First-principles data

SiGe$_3$O$_8$ [C2, No. 5] / PBEsol / volume of the conventional unit cell (24 atoms): 353.2 Å³
ZrTaCN [R3m, No. 160] / r²SCAN / volume of the conventional unit cell (hexagonal axes): 139.9 Å³ / number of atoms in the cell: 12